Computed values

crystal	symmetry	expt.	theory	result
AsFe2S3	#6	-	r2SCAN	energy above hull 45 meV/atom; cohesive energy 3.92 eV/atom; states at Fermi level 0.07 per eV per atom; unenhanced Sommerfeld coefficient 1.02 mJ/(mol K²); density 5.51 g/cm³
In3Rh2Ti3	#189	-	r2SCAN	energy above hull 0.0 meV/atom; cohesive energy 4.57 eV/atom; states at Fermi level 0.41 per eV per atom; unenhanced Sommerfeld coefficient 7.60 mJ/(mol K²); density 8.18 g/cm³
Hg3S2F2	I213	-	r2SCAN	isochoric heat capacity (50 K) 78.4 J/(mol K); isochoric heat capacity (100 K) 119.7 J/(mol K); isochoric heat capacity (200 K) 153.3 J/(mol K); isochoric heat capacity (298 K) 163.8 J/(mol K); isochoric heat capacity (600 K) 171.5 J/(mol K); isochoric heat capacity (1000 K) 173.6 J/(mol K)
Cu11Ga3	#38	-	r2SCAN	energy above hull 0.0 meV/atom; cohesive energy 3.76 eV/atom; states at Fermi level 0.30 per eV per atom; unenhanced Sommerfeld coefficient 9.9 mJ/(mol K²); density 8.96 g/cm³
PdSn2Zr6	#189	-	r2SCAN	energy above hull 16 meV/atom; cohesive energy 5.50 eV/atom; states at Fermi level 0.77 per eV per atom; unenhanced Sommerfeld coefficient 16.29 mJ/(mol K²); density 7.44 g/cm³; formation energy with spin-orbit coupling -0.524 eV/atom
CdInSbTe	#160	-	r²SCAN+rVV10	vibrational entropy (50 K) 38.8 J/(mol K); vibrational entropy (100 K) 84.0 J/(mol K); vibrational entropy (200 K) 144.8 J/(mol K); vibrational entropy (298 K) 183.2 J/(mol K); vibrational entropy (600 K) 251.6 J/(mol K); vibrational entropy (1000 K) 302.4 J/(mol K)
MoNiP	P-62m	density 8.26 g/cm³ (ordered Fe2P (C22) type, measured density)	r2SCAN	energy above hull 0.0 meV/atom; cohesive energy 5.14 eV/atom; states at Fermi level 0.79 per eV per atom; unenhanced Sommerfeld coefficient 5.58 mJ/(mol K²); density 8.47 g/cm³
Ag8CaCu4	#139	-	r2SCAN	energy above hull 39 meV/atom; cohesive energy 3.16 eV/atom; states at Fermi level 0.29 per eV per atom; unenhanced Sommerfeld coefficient 8.8 mJ/(mol K²); density 8.89 g/cm³
Al5BaNi2	#71	-	r2SCAN	energy above hull 30 meV/atom; cohesive energy 4.14 eV/atom; states at Fermi level 0.31 per eV per atom; unenhanced Sommerfeld coefficient 5.76 mJ/(mol K²); density 4.42 g/cm³
AuC2Hf3	#194	-	r2SCAN	energy above hull 16 meV/atom; cohesive energy 7.20 eV/atom; states at Fermi level 0.60 per eV per atom; unenhanced Sommerfeld coefficient 8.46 mJ/(mol K²); density 13.87 g/cm³; formation energy with spin-orbit coupling -0.919 eV/atom
As2In2Mg	#194	-	r2SCAN	energy above hull 62 meV/atom; cohesive energy 2.86 eV/atom; states at Fermi level 0.07 per eV per atom; unenhanced Sommerfeld coefficient 0.85 mJ/(mol K²); density 5.40 g/cm³
Mn2V3	#123	-	r2SCAN	energy above hull 8 meV/atom; cohesive energy 4.26 eV/atom; states at Fermi level 0.56 per eV per atom; unenhanced Sommerfeld coefficient 6.60 mJ/(mol K²); density 6.72 g/cm³